DFT results

Compound & Symmetry & Method & Result \\
\hline
ZnPdSc & No. 189 & r2SCAN & volume of the conventional unit cell (9 atoms) 154.2 Å³ \\
Re3B & Cmcm & PBE & volume of the conventional unit cell (16 atoms) 200.3 Å³ \\
Cs$_{2}$Ge$_{2}$I$_{2}$ClBr$_{3}$ & No. 1 & LDA & volume of the conventional unit cell 333.1 Å³; number of atoms in the cell 10 \\
ordered Sn$_{0.125}$Si$_{0.875}$ & No. 146 & SCAN & volume of the conventional unit cell (hexagonal axes) 469.9 Å³; number of atoms in the cell 24 \\
Au$_{3}$Mn$_{2}$ & No. 139 & r2SCAN & volume of the conventional unit cell (Z = 2) 166.6 Å³ \\
ZnSe & No. 225 & PBE & volume of the conventional unit cell 154.7 Å³; number of atoms in the cell 8 \\
GdRbO$_{2}$ & No. 166 & CHGNet 0.3.0 (machine-learned potential) & volume of the conventional unit cell (hexagonal axes) 217.0 Å³; number of atoms in the cell 12 \\
Hf2ReRh & P4/mmm & r2SCAN & volume of the conventional unit cell (4 atoms) 69.04 Å³; volume per atom 17.26 Å³ \\
VZr$_{2}$C & No. 187 & r²SCAN+SOC & volume of the conventional unit cell 129.8 Å³; number of formula units Z 2 \\
α-SnO & No. 129 & rev-vdW-DF2 & volume of the conventional unit cell 71.65 Å³; number of atoms in the cell 4 \\
YZrZn4 & F-43m & r2SCAN & volume of the conventional unit cell (24 atoms) 421.8 Å³ \\
Al$_{3}$Mo$_{8}$B & No. 89 & PBEsol & volume of the conventional unit cell 171.4 Å³; number of atoms in the cell 12 \\